crystal & case & method & remark & result \\
\hline
amorphous Ta2O5 & Br_i center, averaged over sites & HSE06 & this method failed its lab check; a learned potential made the glass & defect U_eff, charge state 0 -0.82 eV \\
amorphous Y2O3 & O_i center, averaged over sites & HSE06 & this method failed its lab check; a learned potential made the glass & defect U_eff, charge state -1 -0.87 eV \\
amorphous InGaZnO4 & Cu_i center, averaged over sites & HSE06 & this method failed its lab check; a learned potential made the glass; only 1 of 6 sites gave a value & defect U_eff, charge state +1 1.17 eV; defect U_eff, charge state 0 0.14 eV \\
amorphous HfAl2O5 & S on Al's site, mean over sites & HSE06 & this method failed its lab check; a learned potential made the glass & defect U_eff, charge state +2 -3.00 eV; defect U_eff, charge state +1 2.86 eV \\
amorphous TiO2 & Pb on Ti's site, mean over sites & HSE06 & this method failed its lab check; a learned potential made the glass & defect U_eff, charge state -1 -1.23 eV \\
amorphous La2Si2O7 & Re_Si center, averaged over sites & HSE06 & this method failed its lab check; a learned potential made the glass & defect U_eff, charge state +2 0.99 eV; defect U_eff, charge state +1 0.60 eV; defect U_eff, charge state 0 0.77 eV \\
amorphous SiO2 & W_Si center, averaged over sites & HSE06 & this method failed its lab check; a learned potential made the glass; HSE06 spreads holes too much in silica & defect U_eff, charge state +1 1.96 eV; defect U_eff, charge state 0 1.99 eV \\
amorphous SiN1.333 & Pt_Si center, averaged over sites & HSE06 & this method failed its lab check in oxides; a learned potential made the glass; only 3 of 6 sites gave a value & defect U_eff, charge state 0 1.14 eV \\
amorphous Al2O3 & Ag on Al's site, mean over sites & HSE06 & this method failed its lab check; a learned potential made the glass; only 1 of 6 sites gave a value & defect U_eff, charge state 0 1.87 eV \\
amorphous ZrO2 & C_i center, averaged over sites & HSE06 & this method failed its lab check; a learned potential made the glass & defect U_eff, charge state +3 -1.30 eV; defect U_eff, charge state +2 1.46 eV; defect U_eff, charge state +1 -0.35 eV; defect U_eff, charge state 0 0.31 eV; defect U_eff, charge state -1 -0.26 eV; defect U_eff, charge state -2 1.22 eV \\
amorphous Hf2Si2N2O5 & Mn_Si center, averaged over sites & HSE06 & this method failed its lab check in oxides; a learned potential made the glass & defect U_eff, charge state -1 1.03 eV \\